Computed values

## Ba2AlSbO6 (space group No. 225)
MACE-MPA-0 (machine-learned potential) results
unit-cell volume: 526.3 Å³
number of formula units Z: 4
volume per atom: 13.16 Å³